{"compound": "MgNi2Si2", "space_group": "I4/mmm", "system": "(100) surface, 5.7 Å film", "method": "DFT (PBEsol)", "density of states within about 0.2 eV of the Fermi energy [states/eV per atom]": 0.483}